{"compound": "GeRhF₆", "space_group": "R3̄", "method": "DFT-PBEsol", "unit cell volume (hexagonal axes, Z = 3) [Å³]": 297.5}
{"compound": "Al₃Ga₃N₅P", "space_group": "P1", "method": "DFT-PBEsol", "unit cell volume [Å³]": 146.3, "number of atoms in the cell": 12}
{"compound": "rocksalt TaC", "method": "MACE-MPA-0 (machine-learned potential)", "volume of the unit cell [Å³]": 89.30, "number of atoms in the cell": 8, "volume per atom [Å³]": 11.16}
{"compound": "Ca3W2N6", "space_group": "I4/mmm", "method": "SevenNet-l3i5 (machine-learned potential)", "unit-cell volume (22 atoms) [Å³]": 307.8}
{"compound": "phenacite-type Li₂WO₄", "method": "DFT (r2SCAN)", "unit cell volume (hexagonal axes) [Å³]": 1700, "number of atoms in the cell": 126}
{"compound": "AlAsO₄", "space_group": "P3₁21", "method": "r²SCAN+rVV10", "unit cell volume [Å³]": 239.8, "number of atoms in the cell": 18, "volume per atom [Å³]": 13.32}
{"compound": "Ta2MnB2", "space_group": "P4/mbm", "method": "DFT-PBE", "unit-cell volume (Z = 2) [Å³]": 112.6}
{"compound": "FeB₂", "space_group": "I4₁/amd", "method": "DFT (r2SCAN)", "volume of the conventional unit cell (Z = 4) [Å³]": 95.04}
{"compound": "Cd₄O₃Te", "space_group": "P4̄3m", "method": "DFT (r2SCAN)", "conventional cell volume [Å³]": 158.8, "number of atoms in the cell": 8}
{"compound": "BeSnF₄", "space_group": "P2₁/m", "method": "rev-vdW-DF2", "cell volume V (Z = 2) [Å³]": 173.5}
{"compound": "AlB4N5", "space_group": "Imm2", "method": "WC", "cell volume (20 atoms) [Å³]": 134.7}
{"compound": "Fe₈Ga", "space_group": "Immm", "method": "DFT (r2SCAN)", "remark": "doubtful", "unit cell volume [Å³]": 215.8, "number of atoms in the cell": 18, "volume per atom [Å³]": 11.99}
{"compound": "Ti₆BAs₂", "space_group": "P6̄2m", "method": "hybrid DFT (HSE06)", "cell volume V [Å³]": 131.4, "number of atoms in the cell": 9}
{"compound": "CaZn3Se4", "space_group": "R3m", "method": "PET-MAD-S 1.6+D3(BJ) (machine-learned potential)", "unit cell volume (hexagonal axes) [Å³]": 599.2, "number of formula units Z": 3}
{"compound": "t-HfO₂", "method": "PET-MAD-S 1.6 (machine-learned potential)", "conventional cell volume [Å³]": 66.70, "number of atoms in the cell": 6}
{"compound": "Ti6MoCo5", "space_group": "Cmmm", "method": "DFT (r2SCAN)", "volume of the conventional unit cell [Å³]": 318.9, "number of formula units Z": 2, "volume per atom [Å³]": 13.29}
{"compound": "RbZnSb", "space_group": "F4̄3m", "method": "DFT (r2SCAN)", "unit cell volume (Z = 4) [Å³]": 371.3}
{"compound": "Ca2Pt2As", "space_group": "Immm", "method": "DFT (r2SCAN)", "unit-cell volume (10 atoms) [Å³]": 208.5, "volume per atom [Å³]": 20.85}
{"compound": "Mn₃CoSi", "space_group": "P2₁3", "method": "r²SCAN+rVV10", "cell volume (20 atoms) [Å³]": 244.6}
{"compound": "(NO2)ClO4", "space_group": "C2/c", "method": "r²SCAN+rVV10", "unit cell volume [Å³]": 404.2, "number of formula units Z": 4}
{"compound": "Bi₄PO₄Cl", "space_group": "C2/m", "method": "SevenNet-l3i5 (machine-learned potential)", "unit cell volume [Å³]": 389.6, "number of formula units Z": 2}
{"compound": "ordered TiSi₁.₂₅Ge₀.₇₅", "space_group": "Cm", "method": "SG4", "unit cell volume (24 atoms) [Å³]": 348.5}
{"compound": "Pb5Ti2O9", "space_group": "Imm2", "method": "r²SCAN+rVV10", "unit cell volume (32 atoms) [Å³]": 522.2}
{"compound": "Sn3TeSe8", "space_group": "R-3m", "method": "r²SCAN+rVV10", "volume of the conventional unit cell (hexagonal axes) [Å³]": 971.3, "number of formula units Z": 3, "volume per atom [Å³]": 26.98}
{"compound": "NbS₂", "space_group": "R3̄m", "method": "rev-vdW-DF2", "volume of the unit cell (hexagonal axes) [Å³]": 178.2, "number of formula units Z": 3}
{"compound": "LuTaO₄", "space_group": "Pc", "method": "DFT-PBE", "unit cell volume (12 atoms) [Å³]": 147.6}
{"compound": "ordered Sn₀.₂₅Si₀.₂₅Ge₀.₅", "space_group": "P6₃mc", "method": "GFN1-xTB (tight binding)", "unit cell volume [Å³]": 205.9, "number of atoms in the cell": 8, "volume per atom [Å³]": 25.74}
{"compound": "Ca₅PdAu₄", "space_group": "P4/mmm", "method": "DFT-PBEsol", "volume of the unit cell (Z = 1) [Å³]": 223.1, "volume per atom [Å³]": 22.31}
{"compound": "AgAuHgSiS4", "space_group": "I-4", "method": "DFT (LDA)", "volume of the conventional unit cell (16 atoms) [Å³]": 336.9}
{"compound": "Pd₈CuAg₂", "space_group": "C2/m", "method": "DFT (r2SCAN)", "conventional cell volume (22 atoms) [Å³]": 331.1}
{"compound": "WPtCu", "space_group": "P4/nmm", "method": "MACE-MPA-0 (machine-learned potential)", "volume of the unit cell [Å³]": 88.25, "number of atoms in the cell": 6}
{"compound": "Sc₂TcIn", "space_group": "P4/mmm", "method": "DFT (r2SCAN)", "unit cell volume (4 atoms) [Å³]": 78.36}